{"formula": "Zn2NpO2(PO4)2", "sg": "C2/m", "xc": "r²SCAN+U", "energy above hull [meV/atom]": 0.0, "density [g/cm³]": 5.14}
{"formula": "BaB2S4", "sg": "P2_1/c", "xc": "DFT-r2SCAN", "energy above hull [meV/atom]": 12, "cohesive energy [eV/atom]": 4.89, "density [g/cm³]": 3.35}
{"formula": "CaSiP2", "sg": "P4_12_12", "xc": "DFT-r2SCAN", "energy above hull [meV/atom]": 14, "cohesive energy [eV/atom]": 4.19, "density [g/cm³]": 2.55}
{"formula": "Cu5Se4O12Cl2", "sg": "P2_1/c", "xc": "DFT-r2SCAN", "energy above hull [meV/atom]": 0.0, "cohesive energy [eV/atom]": 3.67, "density [g/cm³]": 4.33}